Simulation summary

GaAl2SbAs2 in P3m1 was studied in TPSS, where its cell volume V equals 152.7 Å³ and its number of atoms in the cell equals 6.
MgZn2O3 in Imm2 was studied in PET-MAD-S 1.6 (machine-learned potential), where its unit cell volume (12 atoms) equals 141.7 Å³.
Within AM05, La3Y3Au4Zn2 in I4/mmm is found to have a unit cell volume of 574.7 Å³ and a number of atoms in the cell of 24.
MoI2 in Cmce was studied in LDA, where its unit-cell volume (72 atoms) equals 2367 Å³.
Within optPBE-vdW, Hf3PN in Cmcm is found to have a cell volume (20 atoms) of 312.5 Å³ and a volume per atom of 15.62 Å³.
V3MoO6 in R3 was studied in r2SCAN+U, where its volume of the conventional unit cell (hexagonal axes, 30 atoms) equals 318.0 Å³ and its volume per atom equals 10.60 Å³.
Within PBE, PdSb2 in C2/c is found to have a unit cell volume (12 atoms) of 321.9 Å³ and a volume per atom of 26.82 Å³.
PdB in Pnma was studied in PET-OMat-S (machine-learned potential) (remark: doubtful: it relaxed to a cell whose proportions differ from the given one's by over 8%), where its cell volume (Z = 4) equals 86.17 Å³.
Ba2CuAuO4 in C2/m was studied in CAM-B3LYP, where its unit cell volume (16 atoms) equals 280.8 Å³.
Within PBEsol, Ba2ScNbO6 in Amm2 is found to have a unit cell volume (20 atoms) of 279.0 Å³ and a volume per atom of 13.95 Å³.
Ti3Pt in Pm-3m was studied in PET-MAD-S 1.6 (machine-learned potential), where its unit cell volume (Z = 1) equals 64.47 Å³ and its volume per atom equals 16.12 Å³.
MnIrSi in Pnma was studied in r²SCAN, where its cell volume V (Z = 4) equals 170.6 Å³ and its volume per atom equals 14.22 Å³.
Within r²SCAN, CaLaAlO4 in I4mm is found to have a unit-cell volume (Z = 2) of 168.8 Å³.
Within MACE-MPA-0 (machine-learned potential), PtNiSi in P42/mmc is found to have a volume of the unit cell (6 atoms) of 85.49 Å³ and a volume per atom of 14.25 Å³.
YNbO4 in Cmcm was studied in r²SCAN, where its volume of the conventional unit cell equals 389.7 Å³, its number of atoms in the cell equals 24 and its volume per atom equals 16.24 Å³.
Within LDA, AgCu2Sn2 in P-6m2 is found to have a cell volume (Z = 1) of 92.88 Å³ and a volume per atom of 18.58 Å³.
Within r2SCAN+U, Ca2NiWO6 in P21/c is found to have a unit-cell volume of 229.8 Å³ and a number of formula units Z of 2.
Pb2Hg2SeTe3 in Pmm2 was studied in PBEsol, where its cell volume V equals 232.0 Å³, its number of atoms in the cell equals 8 and its volume per atom equals 29.00 Å³.
Within MACE-MPA-0 (machine-learned potential), TaMoRuCo in Pmmm is found to have a cell volume of 58.27 Å³ and a number of atoms in the cell of 4.
Within PBEsol, Sr4SiGe3 in Cm is found to have a unit-cell volume of 441.5 Å³ and a number of atoms in the cell of 16.
Within r²SCAN, Ta3Nb6Mo in P2_1/m is found to have a volume of the conventional unit cell of 355.0 Å³ and a number of formula units Z of 2.
orthoferrite EuFeO3 was studied in r2SCAN+U, where its volume of the unit cell (20 atoms) equals 232.4 Å³ and its volume per atom equals 11.62 Å³.
Within PBEsol, Cd3HgSe3Te in P3m1 is found to have a unit cell volume of 238.7 Å³, a number of atoms in the cell of 8 and a volume per atom of 29.84 Å³.
Within r²SCAN, ZnGa2Se4 in P-42m is found to have a volume of the conventional unit cell of 168.0 Å³ and a number of formula units Z of 1.
Ba3P4O13 in P1 was studied in r²SCAN, where its unit cell volume equals 316.6 Å³ and its number of atoms in the cell equals 20.
Ge2Sn5Si in Cmm2 was studied in r²SCAN, where its cell volume equals 507.1 Å³ and its number of formula units Z equals 2.
MgLaYO4 in I4mm was studied in SCAN, where its unit cell volume equals 177.4 Å³, its number of formula units Z equals 2 and its volume per atom equals 12.67 Å³.
rock-salt ZrC in Fm-3m was studied in revTPSS, where its cell volume (8 atoms) equals 103.6 Å³ and its volume per atom equals 12.95 Å³.
Within EAM (force field), Co3Pt3Al2 in Fmmm (remark: doubtful: it relaxed to a cell whose proportions differ from the given one's by over 8%) is found to have a conventional cell volume of 433.1 Å³ and a number of atoms in the cell of 32.
Hf4S7Se in Cm was studied in MACE-MPA-0+D3(BJ) (machine-learned potential), where its conventional cell volume equals 524.8 Å³ and its number of atoms in the cell equals 24.
SnGe2O6 in C222 was studied in PBE, where its cell volume (Z = 2) equals 338.0 Å³.
Within PET-OMat-S (machine-learned potential), InAuO in Cmme is found to have a unit-cell volume of 262.3 Å³ and a number of formula units Z of 4.